DFT results

When orthorhombic TlSnCl$_{3}$ [Cmcm] is calculated with r²SCAN+rVV10 shifted to the HSE06 gap, the threshold energy for direct absorption of 1 per micrometer is 3.17 eV, the calculated onset–gap separation (E$_{onset}$ − E$_{gap}$) is 0.58 eV, the threshold energy for direct absorption of 10 per micrometer is 3.43 eV, the direct-transition absorption coefficient α(589 nm) is 0.00 per μm and the photovoltaic efficiency limit of a 0.5 μm film from direct optical transitions is 3.4 %.